DFT results

crystal	space group	theory	result
Pb2TiO3	I4mm	r²SCAN+U+rVV10	volume of the unit cell 2498 Å³; number of atoms in the cell 156
Al2 As2 Mg1 Te1	Cmc2₁	DFT (r2SCAN)	volume of the unit cell 626.2 Å³; number of formula units Z 4; volume per atom 26.09 Å³
Ti5Ga4	P63/mcm	DFT (r2SCAN)	volume of the unit cell (Z = 2) 288.0 Å³
Al4 Mo1 Nb1	P2	PET-MAD-S 1.6 (machine-learned potential)	volume of the unit cell 286.3 Å³; number of formula units Z 3; volume per atom 15.91 Å³
β-brass (CuZn)	Pm3̄m	PET-OMAD-S (machine-learned potential)	volume of the unit cell (Z = 1) 24.61 Å³
Cu1 O3 Ta1	R3̄c	vdW-DF2	volume of the unit cell (hexagonal axes, Z = 6) 356.8 Å³
Ge7 Pb1	I4̄2m	DFT (PBEsol)	volume of the unit cell (16 atoms) 396.6 Å³
ordered Ga₀.₇₅In₀.₂₅Sb	P3m1	DFT (PBEsol)	volume of the unit cell (8 atoms) 239.4 Å³
Mg1 O4 Sn2 Zn1	P4/mmm	RPBE	volume of the unit cell 115.0 Å³; number of formula units Z 1
Al1 Te1 Th1	I4/mmm	DFT (PBE)	volume of the unit cell (12 atoms) 335.0 Å³
BaSnZr2O6	Pmm2	DFT (PBE)	volume of the unit cell (10 atoms) 150.7 Å³
Si4 Ti2 V1 Zr1	Pmmm	PET-OMat-S (machine-learned potential)	volume of the unit cell 121.2 Å³; number of atoms in the cell 8
Ir1 Ta2 W2	I4/mmm	optB88-vdW	volume of the unit cell 166.7 Å³; number of atoms in the cell 10
La5 O9 Sc1	P3m1	SevenNet-l3i5 (machine-learned potential)	volume of the unit cell (15 atoms) 236.4 Å³; volume per atom 15.76 Å³
Cr2 Mn2 Ta1 V7	I4mm	PET-OMat-S (machine-learned potential)	volume of the unit cell (24 atoms) 311.6 Å³; volume per atom 12.98 Å³
In1 Mn1 Rh2	R3̄m	DFT (PBEsol)	volume of the unit cell (hexagonal axes, Z = 3) 178.2 Å³
Al3 Ca1 Cu2	P6/mmm	r²SCAN+rVV10	volume of the unit cell (Z = 1) 100.8 Å³
Li1 O8	F222	DFT (PBEsol)	volume of the unit cell 366.5 Å³; number of formula units Z 4
Al2 B1 In1 Sb4	P4̄m2	DFT (PBEsol)	volume of the unit cell (8 atoms) 219.7 Å³
Hg1 S1	P3₂21	DFT (PBE)	volume of the unit cell 168.5 Å³; number of formula units Z 3
Sc8Te5S3Se2	P1	MACE-MPA-0 (machine-learned potential)	volume of the unit cell 436.4 Å³; number of atoms in the cell 18
Ce1 Ga2	P6/mmm	DFT (r2SCAN)	volume of the unit cell 67.69 Å³; number of atoms in the cell 3
Ga2 Y1	P6/mmm	DFT (PBE)	volume of the unit cell 63.68 Å³; number of formula units Z 1
Ga3 O12 Sc2 Y3	Ia3̄d	DFT (r2SCAN)	volume of the unit cell (Z = 8) 1944 Å³